r²SCAN with HSE06's shift predicts that amorphous Si0.61Zr0.39O2 (remark: a learned potential made the glass) has a theoretical Tauc gap of 5.766 eV and a refractive index (633 nm) of 1.728.

r²SCAN with HSE06's shift gives amorphous Ge0.1Sb0.17Te0.73 (remark: a learned potential made the glass; this method failed a lab check: Tauc gap, between like materials) a theoretical Tauc gap of 0.561 eV.

r²SCAN with HSE06's shift predicts that amorphous Hf0.52Al0.36Si0.12O1.82 (remark: a learned potential made the glass) has a theoretical Tauc gap of 5.775 eV and a refractive index (633 nm) of 1.891.

r²SCAN with HSE06's shift predicts that amorphous Ge0.36As0.29Se0.35 (remark: a learned potential made the glass; this method failed a lab check: Tauc gap, between like materials) has a theoretical Tauc gap of 0.786 eV.

r²SCAN with HSE06's shift predicts that amorphous Ge0.34S0.66 (remark: a learned potential made the glass; this method failed a lab check: Tauc gap, between like materials) has a theoretical Tauc gap of 2.422 eV.

r²SCAN with HSE06's shift predicts that amorphous hafnium zirconium oxide (Zr/(Hf+Zr) = 0.14) (remark: a learned potential made the glass) has a theoretical Tauc gap of 5.323 eV and a refractive index (633 nm) of 2.116.

r²SCAN with HSE06's shift predicts that amorphous Ge0.17As0.09Sb0.13Se0.61 (remark: a learned potential made the glass; this method failed a lab check: Tauc gap, between like materials) has a theoretical Tauc gap of 1.587 eV.

r²SCAN with HSE06's shift gives amorphous Si0.5Hf0.19Zr0.18Ta0.13O2.06 (remark: a learned potential made the glass) a theoretical Tauc gap of 5.39 eV and a refractive index (633 nm) of 1.788.

r²SCAN with HSE06's shift gives amorphous Si0.54B0.4Li0.06O1.71 (remark: a learned potential made the glass) a theoretical Tauc gap of 7.730 eV and a refractive index (633 nm) of 1.487.

r²SCAN with HSE06's shift predicts that amorphous As0.06Se0.67S0.27 (remark: a learned potential made the glass; this method failed a lab check: Tauc gap, between like materials) has a theoretical Tauc gap of 1.56 eV.

r²SCAN with HSE06's shift predicts that amorphous Al60Si22Ti18 oxide (remark: a learned potential made the glass) has a theoretical Tauc gap of 4.343 eV and a refractive index (633 nm) of 1.746.

r²SCAN with HSE06's shift gives amorphous silicon strontium oxynitride (Sr/(Si+Sr) = 0.28, N/(N+O) = 0.13) (remark: a learned potential made the glass) a theoretical Tauc gap of 5.74 eV and a refractive index (633 nm) of 1.613.